rigid-ion Morse (force field) run on calcium tin oxide [Amm2] finished: unit-cell volume (10 atoms) = 129.7 Å³